First-principles data

1. MgSrBaP$_{2}$ (Cmc2$_{1}$, orthorhombic), holes: r²SCAN + spin-orbit coupling thermopower at 600 K for a doping level of 1e+18 cm⁻³ 609 uV/K, thermopower at 600 K for a doping level of 1e+19 cm⁻³ 413 uV/K, thermopower at 600 K for a doping level of 1e+20 cm⁻³ 229 uV/K, thermopower at 600 K for a doping level of 1e+21 cm⁻³ 101 uV/K
2. Ca$_{4}$AsPO (I4mm, tetragonal), electrons: r²SCAN + spin-orbit coupling thermopower at 600 K for a doping level of 1e+18 cm⁻³ -463 uV/K, thermopower at 600 K for a doping level of 1e+19 cm⁻³ -270 uV/K, thermopower at 600 K for a doping level of 1e+20 cm⁻³ -107 uV/K
3. KAuCl4 (P21/c), electrons: HSE06 + spin-orbit coupling thermopower at 600 K for a doping level of 1e+18 cm⁻³ -646 uV/K, thermopower at 600 K for a doping level of 1e+19 cm⁻³ -448 uV/K, thermopower at 600 K for a doping level of 1e+20 cm⁻³ -257 uV/K, thermopower at 600 K for a doping level of 1e+21 cm⁻³ -81 uV/K
4. cadmium metavanadate (CdV$_{2}$O$_{6}$) (C2/m, monoclinic), electrons: HSE06 + spin-orbit coupling thermopower at 600 K for a doping level of 1e+18 cm⁻³ -791 uV/K, thermopower at 600 K for a doping level of 1e+19 cm⁻³ -592 uV/K, thermopower at 600 K for a doping level of 1e+20 cm⁻³ -394 uV/K, thermopower at 600 K for a doping level of 1e+21 cm⁻³ -198 uV/K